Simulation summary

At the HSE06 level, MnCo2Sn (Fm-3m) (+1.12% shear strain between [110] and [001]) (remark: doubtful) shows a lowest optical phonon at the zone centre (negative if imaginary) of 149.3 cm⁻¹. According to HSE06, BaPtP2 (P2/m, monoclinic) has a lowest optical phonon at the zone centre (negative if imaginary) of 73.34 cm⁻¹. At the rVV10 level, InSiTe3 (P-31m) (+2.4% biaxial strain in the (0001) plane) shows a lowest optical phonon at the zone centre (negative if imaginary) of 25.09 cm⁻¹. At the PBEsol level, V3IrGeSi3 (R3) shows a lowest optical phonon at the zone centre (negative if imaginary) of 123.7 cm⁻¹. At the PET-MAD-S 1.6 (machine-learned potential) level, ZrW3Ge2 (I4mm, tetragonal) (remark: doubtful: it relaxed to a cell whose proportions differ from the given one's by over 8%) shows a lowest optical phonon at the zone centre (negative if imaginary) of 71.05 cm⁻¹. According to PBEsol, NbPd2 (Immm, orthorhombic) ((100) in-plane biaxial strain of -1%) has a lowest optical phonon at the zone centre (negative if imaginary) of 141.2 cm⁻¹. At the r2SCAN+rVV10 level, Sn3O4 (tritin tetroxide) (P2_1/c, monoclinic) ((100) in-plane biaxial strain of +3.6%) shows a lowest optical phonon at the zone centre (negative if imaginary) of 76.53 cm⁻¹. At the PBEsol level, IrSbTe (P2_13, cubic) shows a lowest optical phonon at the zone centre (negative if imaginary) of 90.75 cm⁻¹, a mean lattice thermal conductivity at 300 K of 19.04 W/(m K) and a mean lattice thermal conductivity at 300 K with a single isotope of each element of 19.65 W/(m K). According to PBEsol, Pd4Au (C2/m) (remark: doubtful: it relaxed to a cell whose proportions differ from the given one's by over 8%) has a lowest optical phonon at the zone centre (negative if imaginary) of 48.55 cm⁻¹. At the LDA level, FePd2Ga (P4/mmm, tetragonal) shows a lowest optical phonon at the zone centre (negative if imaginary) of 88.19 cm⁻¹. At the r2SCAN level, MgCr2O5 (Cmcm, orthorhombic) shows a lowest optical phonon at the zone centre (negative if imaginary) of 93.44 cm⁻¹. At the LDA level, Fe3Al (triiron aluminide) (Fm-3m, cubic) (remark: doubtful: the run may have ended in a false, metastable or unconverged electronic or spin state) shows a lowest optical phonon at the zone centre (negative if imaginary) of 240.0 cm⁻¹.